When MgO (space group P63/mmc) is calculated with r²SCAN, the cell volume V (16 atoms) is 149.9 Å³ and the volume per atom is 9.370 Å³.
We ran SevenNet-0 (machine-learned potential) on InAl5NAs5 (space group P3m1) and found that its cell volume V (12 atoms) is 266.9 Å³ and its volume per atom is 22.24 Å³.